1. PtY₃Rb₃O₈ [R3̄m]: r²SCAN DOS effective mass md* of the conduction band 2.1 m_e, conduction band effective density of states Nc at room temperature 7.7e+19 cm^-3, spacing of the two lowest CBs 0.67 eV, mh* 2.5 m_e, mh* (DOS) 6.0 m_e, NV (300 K) 3.7e+20 cm^-3
2. CaCeCuSe3 [Cmcm]: r²SCAN+rVV10 DOS effective mass md* of the conduction band 1.3 m_e, conduction band effective density of states Nc at room temperature 3.7e+19 cm^-3, ΔE to next CB (same spin) 0.12 eV, mh* (DOS) 32 m_e, NV (300 K) 4.5e+21 cm^-3, E(VB) − E(VB−1) in the spin channel of the valence-band maximum 0.00 eV
3. CdLaKCl₆ [P3̄1c]: r²SCAN+rVV10 DOS effective mass md* of the conduction band 1.9 m_e, conduction band effective density of states Nc at room temperature 6.7e+19 cm^-3, spacing of the two lowest CBs 0.00 eV, mh* 14 m_e, mh* (DOS) 19 m_e, NV (300 K) 2.1e+21 cm^-3
4. Cr(SO4)2 [P1]: r²SCAN+U DOS effective mass md* of the conduction band 6.4 m_e, conduction band effective density of states Nc at room temperature 4.1e+20 cm^-3, ΔE to next CB (same spin) 0.01 eV, spin splitting between the conduction band edges 2.45 eV, mh* 10 m_e, mh* (DOS) 5.4 m_e